Computed values

Crystal, Symmetry, Case, Method, Formation energy per atom [eV/atom]
MnPO4, No. 15, -, r²SCAN+U+rVV10, -2.3
Ru4CeP12, No. 204, non-spin-polarized, r²SCAN, -0.8